| Crystal | Space group | Functional | Result |
|---|---|---|---|
| CaZr5C3 | P2_1/m, No. 11 | r2SCAN | conventional cell volume (Z = 8) 1351 Å³ |
| Ca4N2S | Pnma, No. 62 | r2SCAN | cell volume V 520.0 Å³; number of formula units Z 4 |
| Fe3GaN | Cmcm | r2SCAN | unit cell volume (Z = 4) 217.1 Å³; volume per atom 10.85 Å³ |
| Ti2W2Pt2C3 | P-3m1, No. 164 | r2SCAN | cell volume V (9 atoms) 108.6 Å³ |